Task: estimate the mBJ result for CO (carbon monoxide) (#62) (at 2 GPa).
Answer: electron effective mass 1.41 electron masses

Task: estimate the DFT (r2SCAN) result for RhSnAs (rhodium tin arsenide) (#14).
Answer: electrons per atom (filled shells, Rh 4d) 8.4, band centre from the Fermi level (filled shells, Rh 4d) -2.75 eV, electrons per atom (filled shells, Sn 5s) 1.5, band centre from the Fermi level (filled shells, Sn 5s) -6.81 eV, electrons per atom (filled shells, Sn 5p) 2.3 and band centre from the Fermi level (filled shells, Sn 5p) -2.88 eV

Task: estimate the DFT (r2SCAN) result for UPuN₂ (uranium plutonium nitride) (#166).
Answer: mean Bader charge (U) 1.96 e, mean Bader charge (Pu) 1.48 e and mean Bader charge (N) -1.72 e

Q: What does HSE06 + SOC give for ordered Bi₂Te₁.₅S₁.₅ (#160)?
A: The undoped carriers of each sign (300 K) is 2e+18 per cm³, the undoped carriers of each sign (600 K) is 1.1e+19 per cm³ and the undoped carriers of each sign (900 K) is 2.7e+19 per cm³.

Task: estimate the r²SCAN with HSE06 band edges result for the V_Al defect in BaAl(BO₃)F₂ (barium aluminum borate difluoride) (#190).
Answer: unpaired electrons (charge +2) 1, unpaired electrons (charge +1) 0.00, unpaired electrons (charge 0) 3, unpaired electrons (charge -1) 2, unpaired electrons (charge -2) 1 and unpaired electrons (charge -3) 0.00

Q: What does DFT (r2SCAN) give for the Sc-Mn compound Sc₃Mn (#63)?
A: The largest spin moment within a sphere is 3.84 μB.

Q: What does DFT (r2SCAN) give for the Y-Au compound YAu (#63)?
A: The theoretical band gap is 0.00 eV.

Q: What does DFT (LDA) give for ordered In₀.₂Al₀.₈P₀.₂As₀.₈ (#8) (remark: doubtful: it includes the strain energy of another functional's geometry)?
A: The formation energy is -0.43 eV per atom.

Q: What does r²SCAN+rVV10 give for B₆P(101̄1) (R3̄m) covered by Mg₃P₂(110) (Ia3̄)?
A: The work of separation is 1.80 J/m², the shortest distance across is 2.01 Å and the interface dipole is -2.24 eV.

Q: What does hybrid DFT (HSE06) give for C₂₀H₃₈N₂O₈ (#2)?
A: The theoretical least direct gap is 6.34 eV and the theoretical band gap with spin-orbit coupling is 6.31 eV.

Task: estimate the DFT (r2SCAN) result for the Y-Ni-Zn compound Y₃Ni₂Zn (#123).
Answer: states at the Fermi level 0.69 per eV per atom

Q: What does r²SCAN+U shifted to the HSE06 gap give for V₄O₇F₅ (#1)?
A: The theoretical onset above band gap is 0.24 eV, the onset of direct absorption at 10 per μm is 2.96 eV, the direct absorption at 589 nm is 0.00 per μm and the efficiency of an ideal solar cell 0.5 μm thick by direct absorption is 6.4 %.

Q: What does r²SCAN+U give for MgNi₂TeO₆ (#14)?
A: The energy above hull is 68 meV/atom, the density is 5.81 g/cm³ and the formation energy with spin-orbit coupling is -1.584 eV/atom.

Task: estimate the r²SCAN+rVV10 with HSE06 band edges result for K₂S₃(010) (Cmc2₁) on MgS(100) (Fm3̄m).
Answer: valence offset (film less substrate) 0.288 eV and conduction offset (film less substrate) -1.18 eV

Task: estimate the DFT (r2SCAN) result for KCu₈Mg₂InSi₄Te₄Se₁₂ (#6) (no spin).
Answer: theoretical band gap 0.00 eV

Q: What does r²SCAN + SOC give for the Ti-Mn-Rh compound Ti₄Mn₃Rh (#47)?
A: The magnetic anisotropy constant is 0.17 MJ/m³, the magnetic anisotropy energy is 0.038 meV per magnetic atom and the spin magnetisation is 0.17 T.

Q: What does HSE06 + SOC give for electrons in the conduction band of TlH₂PO₃ (thallium(I) dihydrogen phosphite) (#33)?
A: The Seebeck coefficient at 900 K (doping 1e+18 per cm³) is -618 μV/K, the Seebeck coefficient at 900 K (doping 1e+19 per cm³) is -421 μV/K, the Seebeck coefficient at 900 K (doping 1e+20 per cm³) is -229 μV/K and the Seebeck coefficient at 900 K (doping 1e+21 per cm³) is -75 μV/K.

Q: What does r²SCAN+rVV10 give for BaTeS3 (Pnma)?
A: The mean on site force constant (Ba) is 47 N/m, the mean on site force constant (Te) is 222 N/m and the mean on site force constant (S) is 93 N/m.

Task: estimate the DFT (r2SCAN) result for ordered MgIn₀.₅Al₀.₅ (#166).
Answer: formation energy 0.00 eV per atom

Task: estimate the DFT (r2SCAN) result for the 121Sb Mössbauer effect in La₂Rh₄PdSb₃ (lanthanum rhodium palladium antimonide) (#115).
Answer: mean isomer shift against InSb 1.85 mm/s

Q: What does DFT (r2SCAN) give for Sr₄In₅Ge₂ (strontium indium germanide) (#10)?
A: The colour CIELAB (L*) is 76, the colour CIELAB (a*) is -2, the colour CIELAB (b*) is -2 and the colour CIELAB (C*) is 2.

Q: What does DFT (r2SCAN) give for Na₂GeIr₂S₆ (#12)?
A: The electron density of states mass is 2.6 m_e, the effective density of conduction states at 300 K is 1.1e+20 per cm³, the distance to the next conduction band is 0.46 eV, the hole mass is 2.5 m_e, the hole density of states mass is 4.6 m_e and the effective density of valence states at 300 K is 2.5e+20 per cm³.

Task: estimate the DFT (r2SCAN) result for the Zr-Pd-Ga compound Zr₂PdGa₂ (#127).
Answer: elastic constant (C11) 184 GPa, elastic constant (C12) 129 GPa, elastic constant (C13) 101 GPa, elastic constant (C33) 197 GPa, elastic constant (C44) 104 GPa and elastic constant (C66) 77.6 GPa

Q: What does DFT (r2SCAN) give for AgSnTeO₆ (#15)?
A: The mean spins with what they induce (Ag) is 1 μB.